First-principles data

Q: What does PBEsol give for L12 Ni$_3$V?
A: The volume of the unit cell (4 atoms) is 43.41 Å³.

Task: estimate the PET-OMAD-S (machine-learned potential) result for Zr5TiZn4 (space group P4/mmm) (remark: doubtful: it relaxed to a cell whose proportions differ from the given one's by over 8%).
Answer: volume of the unit cell (10 atoms) 182.4 Å³ and volume per atom 18.24 Å³

Task: estimate the r2SCAN result for CuNb$_4$ (space group Fmmm).
Answer: volume of the unit cell 336.2 Å³ and number of atoms in the cell 20

Task: estimate the r2SCAN result for MgSn$_3$SSe$_3$ (space group R3m).
Answer: volume of the unit cell (hexagonal axes, Z = 3) 607.7 Å³

Task: estimate the r2SCAN result for RhNi$_2$Mo (space group Pnma).
Answer: volume of the unit cell 198.9 Å³ and number of atoms in the cell 16

Q: What does r2SCAN+rVV10 give for CsTa3S6 (space group P-62m)?
A: The volume of the unit cell is 510.8 Å³, the number of atoms in the cell is 20 and the volume per atom is 25.54 Å³.

Task: estimate the HSE06 result for ordered K$_{0.25}$Rb$_{0.75}$ClF (space group Amm2).
Answer: volume of the unit cell 601.9 Å³, number of atoms in the cell 24 and volume per atom 25.08 Å³

Q: What does AM05 give for matlockite-type BaFCl (space group P4/nmm)?
A: The volume of the unit cell (6 atoms) is 141.0 Å³.